First-principles data

## Heusler MnNi2Sb (Fm-3m)
PBEsol results
unit cell volume (16 atoms): 212.2 Å³
volume per atom: 13.26 Å³

## Cd4SeS3 (P-43m)
PBEsol results
unit cell volume: 205.0 Å³
number of formula units Z: 1

## In2BeMgTe5 (P1, no. 1)
r²SCAN results
cell volume (9 atoms): 297.4 Å³
volume per atom: 33.04 Å³

## Cs2Ag2TiS4 (P42/mcm)
PET-MAD-S 1.6 (machine-learned potential) results
unit cell volume: 503.7 Å³
number of atoms in the cell: 18

## NbTaN2 (P4/mmm, no. 123)
r²SCAN results
unit cell volume: 42.70 Å³
number of formula units Z: 1

## HfZrTi2S4Se4 (C2/m)
SCAN+rVV10 results
unit cell volume (24 atoms): 535.4 Å³
volume per atom: 22.31 Å³

## V11Co (Immm)
PBEsol results
volume of the unit cell: 302.4 Å³
number of formula units Z: 2
volume per atom: 12.60 Å³

## Os2Ir3PtBe3 (I4mm)
r²SCAN results
unit-cell volume (Z = 2): 215.3 Å³

## Ta2Hf2C3N (Pmmm, no. 47)
LDA results
conventional cell volume: 89.64 Å³
number of formula units Z: 1

## Ba2OTe (P3m1, no. 156)
PBEsol+D3 results
volume of the unit cell (Z = 1): 147.8 Å³
volume per atom: 36.95 Å³

## MnHg2MgTe4 (P-4m2, no. 115)
PET-OMat-S (machine-learned potential) results
remark: not the ground state
cell volume (8 atoms): 278.8 Å³

## Al4Ni5Ti (P4/mmm, no. 123)
r²SCAN results
unit cell volume (Z = 1): 120.6 Å³

## HgMg5O6 (Amm2, no. 38)
PET-MAD-S 1.6+D3(BJ) (machine-learned potential) results
conventional cell volume (Z = 2): 286.8 Å³

## BiCuTlCl6 (C2, no. 5)
PET-OMat-S (machine-learned potential) results
volume of the unit cell: 573.7 Å³
number of formula units Z: 2
volume per atom: 31.87 Å³

## GaCd2AgS2Se2 (Cm, no. 8)
HSE06 results
unit cell volume (16 atoms): 406.1 Å³

## PtAl5 (P-3m1)
PBEsol results
conventional cell volume: 94.75 Å³
number of atoms in the cell: 6